DFT results

InGeS$_{3}$ in P$\bar{3}$1m, No. 162, P-for-S substitution, in the growth that favours it most
functional: r²SCAN+rVV10 with HSE06 band edges
defect formation energy at mid-gap: 1.49 eV

Fe2GeO5 in P-1
functional: r²SCAN+U
bulk modulus: 143 GPa

(O$_{2}$)Sb(Cl$_{2}$)F$_{6}$ in P$\bar{1}$, No. 2
functional: r²SCAN+rVV10
2p-projected electron count per O site in the occupied bands: 3.5
band center ε_2p − E$_{VBM}$ of occupied O states: -6.07 eV
2p-projected electron count per F site in the occupied bands: 5.6
band center ε_2p − E$_{VBM}$ of occupied F states: -2.53 eV

PNO in I212121
functional: r²SCAN+D4
volume: 12 Å³/atom

Ti4AuIn3 in P4/mmm
functional: DFT-PBEsol
remark: doubtful
λ$_{e}$-ph: 0.350

Heusler Fe$_{2}$VSi(331)
functional: DFT-r2SCAN
WF: 4.1 eV

CaZrPt$_{2}$Ga$_{2}$ in P$\bar{3}$m1, No. 164
functional: DFT-r2SCAN
intraband plasma frequency: 4.36 eV
v$_{F}$,rms: 5.18 ×10⁵ m/s
resistivity–mean free path product (ρλ): 14.7 ×10⁻¹⁶ Ω m²
smallest principal plasma frequency: 3.98 eV
maximum plasma frequency: 4.54 eV
resistivity scaling figure of merit ρλ for the best axis: 14.5 ×10⁻¹⁶ Ω m²

SrMnIn$_{3}$ in Pm$\bar{3}$m, No. 221
functional: DFT-r2SCAN
formation energy: -0.3 eV per atom

K$_{3}$LiMg$_{2}$Ge$_{2}$O$_{8}$ in Pca2$_{1}$, No. 29
functional: r²SCAN+rVV10
volume: 14 Å³/atom

Hf$_{0.67}$Si$_{0.26}$Zr$_{0.07}$O$_{2}$ glass
functional: r²SCAN+rVV10
remark: a learned potential made the glass
Cahill–Pohl κ$_{min}$ at room temperature: 0.89 W/m·K
Cahill–Pohl κ$_{min}$(T → ∞): 0.98 W/m·K
longitudinal elastic wave speed: 4.64 km s⁻¹
shear sound velocity: 2.49 km s⁻¹

Hf$_{4}$Ir$_{2}$Cu$_{3}$ in P$\bar{3}$m1, No. 164
functional: DFT-r2SCAN
unscreened Drude plasma energy: 3.62 eV
minimum Drude plasma frequency over polarization directions: 2.76 eV
energy of the lowest plasmon mode: 14.20 eV
−ε$_{1}$/ε$_{2}$ at 633 nm: 0.22
opaque-surface solar absorptance α$_{sol}$: 41 %
VLT (10 nm film): 28 %

ScLi2RbSb2 in P-3m1, trigonal
functional: r²SCAN+rVV10
calculated E$_{g}$: 0.6 eV

Ga$_{12}$Sb$_{38}$Se$_{50}$ glass
functional: r²SCAN+rVV10
remark: a learned potential made the glass
material density: 5.242 g/cc
Young's modulus E: 24.492 GPa
mean coordination number ⟨r⟩: 2.840
bond length averaged over all bonds: 2.626 Å
ΔE$_{form}$: -0.255 eV per atom

MgPd2Sn2 in Pmmn
functional: DFT-r2SCAN
elastic stiffness C44: 40.9 GPa
elastic stiffness C55: 42.6 GPa
elastic stiffness C66: 26.4 GPa

Sc$_{3}$GaAl$_{2}$N$_{6}$ in Cm, No. 8, -1.6% uniaxial strain along [001]
functional: BLYP
hole conductivity effective mass (directional harmonic mean): 0.622 m_e

MgSn(PO$_{4}$)$_{2}$ in C2/m, No. 12
functional: DFT-r2SCAN
average on-site IFC (Mg): 148 N/m
average on-site IFC (Sn): 431 N/m
average on-site IFC (P): 1026 N/m
average on-site IFC (O): 362 N/m